Simulation summary

r2SCAN gives NaCe4S5 (space group I4/m) an energy above the ground-state hull of 13 meV atom⁻¹, a cohesive energy per atom of 5.41 eV per atom, a DOS at E$_{F}$ of 0.56 per eV per atom, a Sommerfeld constant without mass enhancement of 13.2 mJ/(mol K²) and a ρ of 5.06 g/cm³. r2SCAN gives Mg3CuAg2In3 (space group P-62m) an energy above the ground-state hull of 0.0 meV atom⁻¹, a cohesive energy per atom of 2.60 eV per atom, a DOS at E$_{F}$ of 0.29 per eV per atom, a Sommerfeld constant without mass enhancement of 6.12 mJ/(mol K²) and a ρ of 6.60 g/cm³. r2SCAN+rVV10 gives (TiO$_{2}$)$_{0.953}$(Ta$_{2}$O$_{5}$)$_{0.047}$ glass (remark: a learned potential made the glass) a S$_{vib}$(300 K) of 2.08 k_B per atom and an energy of zero-point motion of 74.4 meV atom⁻¹. r2SCAN+rVV10, harmonic predicts that Tb5GeTe4 (space group C2/m) (element: Te) has a r2SCAN first phonon gap ω$_{top}$/ω$_{bottom}$ (no gap = 1) of 1.16, a phonon zero-point energy computed with the r2SCAN functional of 20.6 meV atom⁻¹, a harmonic vibrational entropy at 298 K from r2SCAN of 432 J/(mol K), an average vibrational frequency of Te (r2SCAN) of 116 cm-1, a mean force constant of Te (r2SCAN) of 110 N/m and a single-axis r.m.s. atomic displacement √⟨u²⟩ of Te at T = 0 K (r2SCAN meta-GGA) of 0.0367 Å. r2SCAN gives SnRhTi (space group P$\bar{6}$2m, No. 189) an energy above the ground-state hull of 81 meV atom⁻¹, a cohesive energy per atom of 5.08 eV per atom, a DOS at E$_{F}$ of 0.34 per eV per atom, a Sommerfeld constant without mass enhancement of 2.43 mJ/(mol K²), a ρ of 8.77 g/cm³ and an E$_{form}$ (SOC) of -0.618 eV per atom. PBEsol+DMFT gives ordered Ta$_{0.25}$Nb$_{0.75}$C (space group Pm$\bar{3}$m, No. 221) a Sommerfeld coefficient γ of 1.734 mJ/(mol K²). r2SCAN gives Ti$_{2}$Sr$_{2}$As$_{2}$OF$_{2}$ (space group I4/mmm, No. 139) a Cv (T = 50 K) of 46.8 J/(mol K), a Cv (T = 100 K) of 118.8 J/(mol K), a Cv (T = 200 K) of 180.9 J/(mol K), a Cv (T = 298 K) of 201.6 J/(mol K), a Cv (T = 600 K) of 217.8 J/(mol K) and a Cv (T = 1000 K) of 222.3 J/(mol K). r2SCAN+rVV10 predicts that (HfO$_{2}$)$_{0.422}$(Lu$_{2}$O$_{3}$)$_{0.205}$(ZrO$_{2}$)$_{0.373}$ glass (remark: a learned potential made the glass) has a S$_{vib}$(300 K) of 2.50 k_B per atom and an energy of zero-point motion of 64.6 meV atom⁻¹. PBEsol+DMFT gives PdPt$_{2}$Ni$_{2}$Ru (space group I$\bar{4}$m2, No. 119) a Sommerfeld coefficient γ of 30.006 mJ/(mol K²). PBEsol+DMFT gives VNbC2 (space group R-3m) a Sommerfeld coefficient γ of 4.668 mJ/(mol K²). PBEsol+DMFT predicts that Ti$_{10}$ON (space group P$\bar{1}$, No. 2) has a Sommerfeld coefficient γ of 28.97 mJ/(mol K²). r2SCAN predicts that Ga$_{4}$ZrY (space group Immm, No. 71) has an energy above the ground-state hull of 62 meV atom⁻¹, a cohesive energy per atom of 4.17 eV per atom, a DOS at E$_{F}$ of 0.31 per eV per atom, a Sommerfeld constant without mass enhancement of 4.32 mJ/(mol K²) and a ρ of 6.65 g/cm³. PBEsol+DMFT gives NiCoFe$_{2}$B$_{4}$ (space group Amm2, No. 38) a Sommerfeld coefficient γ of 31.416 mJ/(mol K²). r2SCAN+rVV10 gives Bi$_{2}$Eu$_{2}$Ca$_{2}$O (space group I4/mmm, No. 139) an energy above the ground-state hull of 86 meV atom⁻¹, a cohesive energy per atom of 4.13 eV per atom, a DOS at E$_{F}$ of 0.10 per eV per atom, a Sommerfeld constant without mass enhancement of 1.61 mJ/(mol K²), a ρ of 6.94 g/cm³ and an E$_{form}$ (SOC) of -1.666 eV per atom. r2SCAN gives InCuTb (space group P$\bar{6}$2m, No. 189) an energy above the ground-state hull of 0.0 meV atom⁻¹, a DOS at E$_{F}$ of 0.37 per eV per atom, a Sommerfeld constant without mass enhancement of 2.64 mJ/(mol K²) and a ρ of 8.92 g/cm³. r2SCAN gives AlV$_{3}$B$_{4}$ (space group Pmmm, No. 47) an energy above the ground-state hull of 53 meV atom⁻¹, a cohesive energy per atom of 6.01 eV per atom, a DOS at E$_{F}$ of 0.45 per eV per atom, a Sommerfeld constant without mass enhancement of 8.48 mJ/(mol K²) and a ρ of 5.02 g/cm³.